DFT results

Compound & Symmetry & Method & Result \\
\hline
TiWSi$_{4}$ & Amm2 & PET-OMat-S (machine-learned potential) & unit-cell volume 170.1 Å³; number of formula units Z 2; volume per atom 14.18 Å³ \\
Nb$_{5}$Ru & P4/mmm & MACE-MPA-0 (machine-learned potential) & unit-cell volume 104.2 Å³; number of atoms in the cell 6 \\
L12 PtCo$_{3}$ & - & DFT-PBEsol & unit-cell volume (4 atoms) 46.83 Å³ \\
ZnSc$_{2}$TiO$_{6}$ & R3 & RPBE & unit-cell volume (hexagonal axes) 350.3 Å³; number of atoms in the cell 30; volume per atom 11.68 Å³ \\